Calculated properties

Crystal & Symmetry & System & Method & Remark & Result \\
\hline
In0.3125Ga0.6875P/Al0.5Ga0.5As on GaAs(001) & - & - & HSE06 + spin-orbit coupling & - & barrier height for electrons going from In$_{0.3125}$Ga$_{0.6875}$P to Al$_{0.5}$Ga$_{0.5}$As 0.127 eV; barrier height for holes going from In$_{0.3125}$Ga$_{0.6875}$P to Al$_{0.5}$Ga$_{0.5}$As -0.131 eV; calculated band gap of In$_{0.3125}$Ga$_{0.6875}$P 1.960 eV; calculated band gap of Al$_{0.5}$Ga$_{0.5}$As 1.956 eV \\
Cu2Ga2Al & Pmmn & - & r2SCAN & - & n(Cu 3d) per atom summed over filled states 9.7; mean energy of the filled copper 3d states measured from the Fermi level -4.37 eV; n(Ga 4s) per atom summed over filled states 1.1; mean energy of the filled gallium 4s states measured from the Fermi level -7.08 eV; n(Ga 4p) per atom summed over filled states 2.4; mean energy of the filled gallium 4p states measured from the Fermi level -4.17 eV \\
Ga$_2$Fr$_2$P$_2$O & No. 12 & lattice fixed to that of Fr$_2$Ga$_2$As$_2$O & HSE06 & - & calculated E$_{gap}$ 1.6 eV \\
In$_4$Ba$_5$Po$_4$S$_7$ & No. 44 & - & r²SCAN+rVV10 & - & Po 6p-band center vs. VBM (occupied states) -1.80 eV; n(S 3p) per atom summed over filled states 5.1; S 3p-band center vs. VBM (occupied states) -2.24 eV \\
ZrZn3 & P63/mmc & - & LDA & - & shear modulus of elasticity 49 GPa; Young's modulus 129 GPa \\
Si & - & Ni–In complex (Ni$_{\mathrm{i}}$–In$_{\mathrm{Si}}$) & HSE06 & - & E$_{bind}$ (In$_{\mathrm{Si}}$ (q = 0) + Ni$_{\mathrm{i}}$ (q = 0) + h⁺ ⇌ (In$_{\mathrm{Si}}$–Ni$_{\mathrm{i}}$) (q = +1), positive if bound) 0.74 eV; E$_{bind}$ (In$_{\mathrm{Si}}$ (q = 0) + Ni$_{\mathrm{i}}$ (q = 0) ⇌ (In$_{\mathrm{Si}}$–Ni$_{\mathrm{i}}$) (q = 0), positive if bound) 0.62 eV; E$_{bind}$ (In$_{\mathrm{Si}}$ (q = -1) + Ni$_{\mathrm{i}}$ (q = 0) ⇌ (In$_{\mathrm{Si}}$–Ni$_{\mathrm{i}}$) (q = -1), positive if bound) 0.10 eV \\
Ba$_2$H$_3$Br & No. 164 & electrons & HSE06 + spin-orbit coupling & - & (PF/τ)_max (300 K, abs(S) ≥ 100 μV/K) 11 ×10¹⁰ W/(m K² s) \\
Bi$_3$AlSr$_3$ & No. 64 & - & r²SCAN+rVV10 & - & E$_{hull}$ 0.0 meV atom⁻¹; cohesive energy 3.37 eV/atom; density 6.07 g cm⁻³; E$_{form}$ (SOC) -0.882 eV/atom \\
SnAlGaLiSb & No. 160 & - & r²SCAN+rVV10 & - & density 4.67 g cm⁻³; cohesive energy 3.15 eV/atom \\
(010) thenardite-type Cd$_2$SiO$_4$ surface & - & outermost layer 2 O, subsurface Cd, from the bulk band edges & r2SCAN & - & E$_{vac}$ − E$_{VBM}$ 7.6 eV \\
molybdite (MoO$_3$) & - & neutral O vacancy defect, Wyckoff 4c, x = 0.09, y = 0.25, z = 0.52, oxygen-rich & r²SCAN+rVV10 & - & change in net magnetic moment 0.0 Bohr magnetons \\
tetragonal TbPO$_4$ & - & - & revTPSS, Reuss's bound, as under hydrostatic pressure & - & bulk modulus K 137 GPa \\
InAu$_6$ & No. 148 & - & r2SCAN & - & mean atomic volume 18 Å^3/atom \\
InAlP2 & P-4m2 & electrons & HSE06 + spin-orbit coupling & - & maximum power factor per unit relaxation time (PF/τ) at 300 K 12 ×10¹⁰ W/(m K² s); maximum power factor per unit relaxation time (PF/τ) at 600 K 40 ×10¹⁰ W/(m K² s); maximum power factor per unit relaxation time (PF/τ) at 900 K 85 ×10¹⁰ W/(m K² s) \\
BiRb$_5$O$_4$F$_2$ & No. 38 & - & r²SCAN + spin-orbit coupling & - & VB spin splitting 0.00 meV; conduction-electron spin splitting 0.00 meV \\
SnTiHf$_2$Se$_8$ & No. 12 & - & r2SCAN & doubtful: it includes the strain energy of another functional's geometry & ΔH$_f$ -1.2 eV/atom \\
RhY$_3$Si$_3$ & No. 12 & - & r2SCAN & - & bulk modulus K 104 GPa \\
FeRaO$_3$ & No. 160 & - & HSE06 & - & calculated smallest direct band-gap energy E$_g$,dir 2.05 eV; calculated electronic band gap E$_g$ with SOC included 1.96 eV \\
BaZnO2 & P3121 & Ba on Zn's site & HSE06 & - & (2+/+) thermodynamic transition level above the valence band edge 0.13 eV; (2+/+) thermodynamic transition level below the conduction band edge 3.81 eV; (+/0) thermodynamic transition level above the valence band edge 0.59 eV; donor ionization energy (+/0) 3.35 eV \\
AuInSn & C2/m & - & PBEsol & - & mean atomic volume 24 Å^3/atom \\
Ti$_2$MnF$_9$ & No. 12 & - & r²SCAN+U & - & mean atomic volume 16 Å^3/atom \\
Sr$_5$Sb$_3$F & No. 140 & holes & r²SCAN + spin-orbit coupling & The undoped crystal's own electrons and holes change the coefficient by 10 μV/K or more up to 10¹⁸ per cm³ at 900 K, and the second set's often at heavier doping and lower temperature too. Those values hang on the gap, and on giving electrons and holes the same relaxation time. r2SCAN usually makes a gap too narrow. HSE06 gives these bands a gap of 0.99 eV & maximum power factor per unit relaxation time (PF/τ) at 300 K 3.0 ×10¹⁰ W/(m K² s); maximum power factor per unit relaxation time (PF/τ) at 600 K 9.7 ×10¹⁰ W/(m K² s); maximum power factor per unit relaxation time (PF/τ) at 900 K 17 ×10¹⁰ W/(m K² s) \\
Ti$_2$Ba$_3$O$_6$ & No. 139 & - & HSEsol & - & mean density of states in a window of roughly ±0.4 eV centred on E$_F$ 0.234 states/eV per atom \\
EuKGeS$_4$ & No. 4 & - & r²SCAN+rVV10 & - & ratio of absorption cross-section to particle volume for a small sphere suspended in water at wavelengths of 400 to 700 nm 1.3 μm²/μm³; ratio of absorption cross-section to particle volume for a small sphere suspended in water at wavelengths of 700 to 1350 nm 4.6 μm²/μm³ \\